Computed values

| Compound | Symmetry | Functional | Energy above the ground-state hull [meV per atom] | Cohesive energy E_c [eV atom⁻¹] | Calculated density [g/cm³] | Energy of formation including the spin-orbit interaction [eV atom⁻¹] |
|---|---|---|---|---|---|---|
| AcGeF₇ | P2₁/m, no. 11 | r2SCAN | 0.0 | 5.03 | 5.25 | -3.520 |